## Mn2Co2NiRhAl2 (space group P-4m2)
r²SCAN results
second-order elastic constant C11: 344 GPa
second-order elastic constant C12: 56.2 GPa
second-order elastic constant C13: 142 GPa
second-order elastic constant C33: 261 GPa
second-order elastic constant C44: 145 GPa
second-order elastic constant C66: 64.8 GPa

## LaAg4Si2 (space group Cmmm)
r²SCAN results
NN Si–Si separation: 2.36 Å
shortest Ag–Si bond length: 2.59 Å
shortest La–Si bond length: 3.26 Å